Within r2SCAN meta-GGA, the silver pyrosulfate (100) surface (P1̄, no. 2) (O termination above O, O and 2 Ag) is found to have a theoretical Eg,surf of 2.62 eV.